VPdPt in Cmcm / r2SCAN / resistivity times mean free path along worst axis 24.6 ×10⁻¹⁶ Ω m²
Ca4RhSn8 in Pmm2 / r2SCAN / resistivity times mean free path along worst axis 58.2 ×10⁻¹⁶ Ω m²
C2 In1 Nb4 Si1 in P-6m2 / r2SCAN / resistivity times mean free path along worst axis 43.3 ×10⁻¹⁶ Ω m²
Bi$_2$Sn$_3$Te$_6$ in R3m / r2SCAN+rVV10 / resistivity times mean free path along worst axis 493 ×10⁻¹⁶ Ω m²
ScAl3 in P63/mmc / r2SCAN / resistivity times mean free path along worst axis 13.1 ×10⁻¹⁶ Ω m²
MoCo2B4 in Immm / r2SCAN / resistivity times mean free path along worst axis 22.0 ×10⁻¹⁶ Ω m²
Fe$_8$Co$_2$Ge in C2/m / r2SCAN / resistivity times mean free path along worst axis 14.5 ×10⁻¹⁶ Ω m² / spin polarisation of current 77 %
LaCe2AcN4 in P2/m / r2SCAN / resistivity times mean free path along worst axis 49.6 ×10⁻¹⁶ Ω m²
BaGa$_2$Sn$_4$ in Cmmm / r2SCAN / resistivity times mean free path along worst axis 30.6 ×10⁻¹⁶ Ω m²
AgCu$_2$GeF$_8$ in P$\bar{1}$ / r2SCAN+U / resistivity times mean free path along worst axis 315 ×10⁻¹⁶ Ω m² / spin polarisation of current -100 %
Pt2CuAu8 in C2/m / r2SCAN / resistivity times mean free path along worst axis 12.4 ×10⁻¹⁶ Ω m²
Ni4IrPt5 in P4/mmm / r2SCAN / resistivity times mean free path along worst axis 10.3 ×10⁻¹⁶ Ω m² / spin polarisation of current -9 %
triiron aluminide in R$\bar{3}$m / r2SCAN / resistivity times mean free path along worst axis 12.5 ×10⁻¹⁶ Ω m² / spin polarisation of current 51 %
Ti$_3$Pd$_2$Cu$_2$As$_4$ in Pm / r2SCAN / resistivity times mean free path along worst axis 50.2 ×10⁻¹⁶ Ω m²
CrFe3 in Immm / r2SCAN / resistivity times mean free path along worst axis 13.7 ×10⁻¹⁶ Ω m² / spin polarisation of current -8 %
ordered Ni$_3$Sn$_{0.5}$Ge$_{0.5}$ in P$\bar{6}$m2 / r2SCAN / resistivity times mean free path along worst axis 19.9 ×10⁻¹⁶ Ω m²
Ti4Mo3Zn in Pmmm / r2SCAN / resistivity times mean free path along worst axis 16.5 ×10⁻¹⁶ Ω m²
Nb$_3$CuC in Cmcm / r2SCAN / resistivity times mean free path along worst axis 27.0 ×10⁻¹⁶ Ω m²
GaZr$_4$S$_8$ in R$\bar{3}$m / r2SCAN+rVV10 / resistivity times mean free path along worst axis 159 ×10⁻¹⁶ Ω m²
HfAu6Zn6 in P6/mmm / r2SCAN / resistivity times mean free path along worst axis 31.7 ×10⁻¹⁶ Ω m²
Fe$_6$PdPt$_5$ in Immm / r2SCAN / resistivity times mean free path along worst axis 11.5 ×10⁻¹⁶ Ω m² / spin polarisation of current 45 %
Co$_3$Ga in Pmmn / r2SCAN / resistivity times mean free path along worst axis 12.8 ×10⁻¹⁶ Ω m² / spin polarisation of current 76 %
Ba$_2$Pd$_6$ZnP in R$\bar{3}$m / r2SCAN / resistivity times mean free path along worst axis 71.6 ×10⁻¹⁶ Ω m²
UIr2Ge2 in P4/nmm / r2SCAN / resistivity times mean free path along worst axis 48.4 ×10⁻¹⁶ Ω m²
Cr$_2$FeIr in Immm / r2SCAN / resistivity times mean free path along worst axis 27.6 ×10⁻¹⁶ Ω m²
Th$_3$AgC in Cmcm / r2SCAN / resistivity times mean free path along worst axis 22.6 ×10⁻¹⁶ Ω m²
TiWB in Fmmm / r2SCAN / resistivity times mean free path along worst axis 16.1 ×10⁻¹⁶ Ω m²
V$_5$WRu$_4$ in P4/mmm / r2SCAN / resistivity times mean free path along worst axis 12.3 ×10⁻¹⁶ Ω m² / spin polarisation of current 29 %
ZrFe$_2$SiC in Cmcm / r2SCAN / resistivity times mean free path along worst axis 31.3 ×10⁻¹⁶ Ω m²
Y$_2$Ga$_3$Ge in Pmm2 / r2SCAN / resistivity times mean free path along worst axis 26.0 ×10⁻¹⁶ Ω m²
TiTa$_3$Mo$_4$ in P4/mmm / r2SCAN / resistivity times mean free path along worst axis 5.98 ×10⁻¹⁶ Ω m²
ScPd$_2$Ge in Cmcm / r2SCAN / resistivity times mean free path along worst axis 35.0 ×10⁻¹⁶ Ω m²